Computed values

According to r2SCAN, BaGa [Cmcm] has a calculated band gap of 0.00 eV.
At the r2SCAN level, Ti2VAs2 [I4/mmm] shows a modulus of rigidity of 66 GPa and an E-modulus of 172 GPa.
At the r2SCAN level, CaAl₂O₄ (calcium monoaluminate) [P2₁/m] shows a ρ_calc of 3.63 g cm⁻³, a ΔE vs. competing phases of -12 meV per atom and a cohesion energy of 6.27 eV atom⁻¹. In the lab, CaAl2O4 (P21/c) shows a density of 2.972 g/cm³ (298 K).
At the linear response in PBEsol level, Ca₂HfTaN₄ [R3̄m] shows an electron-phonon coupling constant λ of 0.90.
According to r2SCAN, PdGaO2 [P63/mmc] has a calculated band gap of 0.00 eV.
At the r2SCAN+rVV10 level, RaPoO₃ [Imma] shows a calculated band gap of 0.00 eV.
At the r2SCAN level, MgMn2ZnGe2 [P4mm] shows a total magnetic moment per atom of 0.00 μB per atom.
At the PBE level, Na₃Gd₃Mg₂S₈ [C2] shows a maximum local magnetic moment of 6.88 μ_B, a volume magnetization μ0M of 0.23 T and an E(lowest non-FM order) − E(FM) of -3.1 meV per magnetic atom.
At the PBE level, Nb₂B₂C [R3̄m] shows a total magnetic moment per atom of 0.00 μB per atom.
At the r2SCAN level, CaAg₃Fe₄O₁₂ [Im3̄] shows an atomic volume of 10.2 Å^3/atom.
At the r2SCAN+D4 level, MoSe₃ (molybdenum triselenide) [Amm2] shows a maximum local magnetic moment of 0.85 μ_B, a volume magnetization μ0M of 0.00 T and an E(lowest non-FM order) − E(FM) of -40 meV per magnetic atom.
According to PW91, the (100) face of ordered W₀.₅Mo₀.₅O₂ [Cmmm] (d_slab = 10.5 Å) has a calculated band gap of 0.00 eV.